{"formula": "LaNb6Sn5", "sg": "R-3m", "xc": "r2SCAN", "volume [Å3/atom]": 21.4}
{"formula": "Zr2MnNi3", "sg": "P6_3/mmc", "xc": "r2SCAN", "largest on-site spin moment (sphere-integrated) [Bohr magnetons]": 3.23, "energy difference E_non-AM − EAM between the most stable non-altermagnetic and altermagnetic orders [meV per magnetic atom]": -77}
{"formula": "C6H18Cl2N2O4", "sg": "P1", "xc": "r2SCAN+rVV10", "energy separation between the two highest valence bands [eV]": 0.08}
{"formula": "Rb4CuCo2O7", "sg": "P-1", "xc": "r2SCAN+U", "distance between the nearest cobalt and oxygen atoms [angstrom]": 1.74, "distance between the nearest copper and oxygen atoms [angstrom]": 1.96, "distance between the nearest rubidium and oxygen atoms [angstrom]": 2.80}
{"formula": "Li2SrNpSe4", "sg": "P2/m", "xc": "r2SCAN shifted to the HSE06 gap", "computed offset of the absorption onset above the band gap [eV]": 0.29, "energy at which direct absorption first reaches 10 per micrometre [eV]": 2.53, "coefficient of direct absorption for 589 nm light [per μm]": 1.2, "ideal solar cell efficiency η (thickness L = 0.5 μm, direct absorption) [%]": 17.4}
{"formula": "GdPt2InSi", "sg": "P4/nmm", "xc": "r2SCAN", "gadolinium 5d density of states at the Fermi energy per eV per gadolinium atom": 0.79, "gadolinium 4f density of states at the Fermi energy per eV per gadolinium atom": 0.054, "platinum 5d density of states at the Fermi energy per eV per platinum atom": 0.35, "indium 5s density of states at the Fermi energy per eV per indium atom": 0.045, "indium 5p density of states at the Fermi energy per eV per indium atom": 0.54, "silicon 3p density of states at the Fermi energy per eV per silicon atom": 0.42}
{"formula": "TiW7Se8S8", "sg": "P3m1", "xc": "r2SCAN+D4", "volume [Å3/atom]": 19.6}
{"formula": "CoGaV3Se8", "sg": "R3m", "xc": "r2SCAN", "shear modulus of elasticity [GPa]": 38.0, "elastic modulus [GPa]": 94.4, "Poisson ratio": 0.24, "D_calc [g cm⁻³]": 5.68, "hydrostatic bulk modulus [GPa]": 60.6, "universal anisotropy factor AU": 0.50}